Sc2ZrWO8 in I-4
functional: G₀W₀@r2SCAN, before the exciton
theoretical fundamental gap from G0W0 without electron–hole interaction: 4.65 eV

monoclinic ScOF in P21/c
functional: G₀W₀@r2SCAN, before the exciton
theoretical fundamental gap from G0W0 without electron–hole interaction: 7.45 eV

BeB2O4 in I-42d
functional: G₀W₀@r2SCAN, before the exciton
theoretical fundamental gap from G0W0 without electron–hole interaction: 11.09 eV